Computed values

r²SCAN with HSE06's shift predicts that amorphous Si53Al47 oxynitride with 50% N (remark: a learned potential made the glass) has a calculated Tauc gap of 4.995 eV and an index of refraction (n) for 633 nm light of 1.832.

r²SCAN with HSE06's shift predicts that a-HfO₂–Al₂O₃–Sc₂O₃ (70.1 mol% HfO₂, 16.9 mol% Al₂O₃, 13 mol% Sc₂O₃) (remark: a learned potential made the glass) has a calculated Tauc gap of 5.52 eV and an index of refraction (n) for 633 nm light of 2.007.

r²SCAN with HSE06's shift predicts that a-Ta₂O₅–BaO–SiO₂–ZrO₂ (34.2 mol% Ta₂O₅, 33.6 mol% BaO, 22.8 mol% SiO₂, 9.4 mol% ZrO₂) (remark: a learned potential made the glass) has a calculated Tauc gap of 5.036 eV and an index of refraction (n) for 633 nm light of 1.917.

r²SCAN with HSE06's shift gives a-HfO₂–Al₂O₃–Ta₂O₅–SiO₂ (41.1 mol% HfO₂, 18.5 mol% Al₂O₃, 13.9 mol% Ta₂O₅, 26.5 mol% SiO₂) (remark: a learned potential made the glass) a calculated Tauc gap of 5.323 eV and an index of refraction (n) for 633 nm light of 1.852.

r²SCAN with HSE06's shift gives a-SiO₂–B₂O₃ (76.5 mol% SiO₂, 23.5 mol% B₂O₃) (remark: a learned potential made the glass) a calculated Tauc gap of 8.314 eV and an index of refraction (n) for 633 nm light of 1.464.

r²SCAN with HSE06's shift gives a-SiO₂–B₂O₃ (78 mol% SiO₂, 22 mol% B₂O₃) (remark: a learned potential made the glass) a calculated Tauc gap of 8.376 eV and an index of refraction (n) for 633 nm light of 1.455.

r²SCAN with HSE06's shift predicts that amorphous Sn67Ga17Hf16 oxide (remark: a learned potential made the glass) has a calculated Tauc gap of 2.717 eV and an index of refraction (n) for 633 nm light of 2.053.

r²SCAN with HSE06's shift gives amorphous Sn66Hf18In16 oxide (remark: a learned potential made the glass) a calculated Tauc gap of 2.701 eV and an index of refraction (n) for 633 nm light of 2.069.

r²SCAN with HSE06's shift predicts that a-Si₀.₇₈Al₀.₂₂O₀.₅₂N₀.₉₂ (remark: a learned potential made the glass) has a calculated Tauc gap of 5.046 eV and an index of refraction (n) for 633 nm light of 1.869.

r²SCAN with HSE06's shift predicts that a-Al₂O₃–HfO₂ (86.9 mol% Al₂O₃, 13.1 mol% HfO₂) (remark: a learned potential made the glass) has a calculated Tauc gap of 5.892 eV and an index of refraction (n) for 633 nm light of 1.719.

r²SCAN with HSE06's shift gives a-Al₂O₃–GeO₂–P₂O₅–SiO₂ (31.2 mol% Al₂O₃, 42 mol% GeO₂, 13.8 mol% P₂O₅, 13 mol% SiO₂) (remark: a learned potential made the glass) a calculated Tauc gap of 4.990 eV and an index of refraction (n) for 633 nm light of 1.594.

r²SCAN with HSE06's shift gives a-SiO₂–P₂O₅ (94.7 mol% SiO₂, 5.3 mol% P₂O₅) (remark: a learned potential made the glass) a calculated Tauc gap of 8.060 eV and an index of refraction (n) for 633 nm light of 1.489.

r²SCAN with HSE06's shift predicts that a-Ge₇Sb₂₅Te₆₈ (at.%) (remark: a learned potential made the glass; this method failed a lab check: Tauc gap, between like materials) has a calculated Tauc gap of 0.566 eV.

r²SCAN with HSE06's shift predicts that a-Si₂₅As₇Sb₁₀Se₅₈ (at.%) (remark: a learned potential made the glass; this method failed a lab check: Tauc gap, between like materials) has a calculated Tauc gap of 1.817 eV.

r²SCAN with HSE06's shift predicts that a-Al₂O₃–SiO₂–B₂O₃ (42.2 mol% Al₂O₃, 43.8 mol% SiO₂, 14.1 mol% B₂O₃) (remark: a learned potential made the glass) has a calculated Tauc gap of 6.426 eV and an index of refraction (n) for 633 nm light of 1.551.

r²SCAN with HSE06's shift gives a-Hf₀.₅Si₀.₃₇La₀.₁₃O₁.₅₈N₀.₂₄ (remark: a learned potential made the glass) a calculated Tauc gap of 4.497 eV and an index of refraction (n) for 633 nm light of 1.953.